Calculated properties

| Compound | Space group | Functional | Result |
|---|---|---|---|
| CuAl$_3$ | #139 | AM05 | volume 15 Å³ per atom |
| LiW$_3$O$_9$ | #164 | r2SCAN meta-GGA | formation energy -2.3 eV per atom |
| Ga$_2$HfSe$_4$ | #160 | r²SCAN+rVV10 | density 6.07 g/cm³; energy above competing phases 0 meV/atom; cohesive energy 4.41 eV/atom |
| indium-doped germanium grown at 600 °C with a dopant concentration of 10^20.11 cm⁻³ | - | VASP (PBEsol with hybrid band edges) | log10 of the holes per cm³ 20.11 |
| Ac$_2$NiCoO$_6$ | #164 | r²SCAN+U | volume 12 Å³ per atom |
| LiMgSb | #131 | r2SCAN meta-GGA | highest vibration at Γ, without the longitudinal shift 349 cm⁻¹; frequency of the strongest infrared line 209 cm⁻¹; share of the strongest infrared line in the strength of all 56 %; strength of the strongest infrared line 566 km/mol per formula unit; strength per volume of all the infrared lines 13.96 km/mol per Å³ |
| Cs$_3$Pt$_2$Ge$_2$I | #63 | r²SCAN+rVV10 | density 5.83 g/cm³; cohesive energy 3.74 eV/atom; states at Fermi level 0.21 per eV per atom |
| Li$_2$GaAlO$_4$ | #10 | GGA-PBE | formation energy -2.3 eV per atom |